DFT results

Formula & Symmetry & Case & Theory & Remark & Result \\
\hline
amorphous Si86P14 oxide & - & - & r²SCAN+rVV10 & a learned potential made the glass; the cells have voids & mean Born charge (O) -1.56 e; mean Born charge (P) 3.36 e; mean Born charge (Si) 3.22 e \\
MnCr2NbO8 & Cmmm & - & r²SCAN+U & - & electron density of states mass 6.8 m_e; effective density of conduction states at 300 K 4.5e+20 per cm³; distance to the next conduction band of its spin 1.04 eV; hole mass 2.2 m_e; hole density of states mass 5.8 m_e; effective density of valence states at 300 K 3.5e+20 per cm³ \\
Cs2TlLuF6 & Fm-3m & - & r2SCAN meta-GGA & - & electron density of states mass 2.8 m_e; effective density of conduction states at 300 K 1.2e+20 per cm³; distance to the next conduction band 0.48 eV; hole mass 1.1 m_e; hole density of states mass 2.7 m_e; effective density of valence states at 300 K 1.1e+20 per cm³ \\
Fe2TiSi & Fm-3m, cubic & - & r2SCAN meta-GGA & - & formation energy -0.53 eV per atom \\
Zr2Pt9Ag & P4/mmm, tetragonal & - & r2SCAN meta-GGA & - & calculated band gap 0.00 eV \\
BeCd3S4 & I-42m, tetragonal & uniaxial [110] strain of +1% & TASK & - & calculated smallest direct gap 3.139 eV \\
K2BeF4 & Pnma & (010) surface, ending in F over K2BeF2 & r2SCAN meta-GGA & - & surface energy 0.37 J/m² \\
MnAlB4 & P6/mmm, hexagonal & double counting: fixed, bands: pbesol, kelvin: 600 & PBEsol+DMFT at 600 K with a fixed double counting, paramagnetic & - & paramagnet's gap by DMFT 0.0 eV; paramagnet's largest lasting local moment along one axis by DMFT 2.86 μB; largest instantaneous local moment along one axis by DMFT 3.23 μB \\
Ti6Sn2Si & P-62m, hexagonal & - & r2SCAN meta-GGA & - & mean Bader charge (Ti) 1.01 e; mean Bader charge (Sn) -1.79 e; mean Bader charge (Si) -2.50 e \\
K4CuAgAs2 & C2/m, monoclinic & - & r²SCAN+rVV10 & - & quadrupole coupling size (Cu) 44.9 MHz; highest NQR line (Cu) 22.5 MHz; field gradient Vzz (Ag) -21.3 ×10²¹ V/m²; field gradient's asymmetry (Ag) 0.15; field gradient Vzz (As) 6.00 ×10²¹ V/m²; field gradient's asymmetry (As) 0.31 \\
MgRh8 & I4/mmm, tetragonal & - & r2SCAN meta-GGA & - & permittivity at 633 nm (ε1) -27; permittivity at 633 nm (ε2) 30 \\
Si5C5H2 & Cmc21 & - & r²SCAN+rVV10 & - & formation energy -0.27 eV per atom \\
MgMn(CN2)2 & R-3m, rhombohedral & temperature: 300 & Boltzmann equation in r²SCAN & - & mean width of the phonons, as a share of their frequency, at 300 K by the Boltzmann equation in r2SCAN 1.80 %; share of the lattice thermal conductivity that is tunnelling between modes at 300 K by the Boltzmann equation in r2SCAN 5.00 % \\
ZrTiFe4 & F-43m, cubic & - & r²SCAN + spin-orbit coupling & - & spin magnetisation 0.95 T \\
K2CrPN4 & I-4, tetragonal & - & r2SCAN meta-GGA & - & magnetic moment 0.12 μB per atom \\
Sc2Ni2Bi & P4/mbm, tetragonal & - & r2SCAN meta-GGA & - & quadrupole coupling size (Ni) 19.9 MHz; highest NQR line (Ni) 10.5 MHz; field gradient Vzz (Bi) 22.2 ×10²¹ V/m²; field gradient's asymmetry (Bi) 0.00; quadrupole coupling size (Bi) 227 MHz; highest NQR line (Bi) 37.8 MHz \\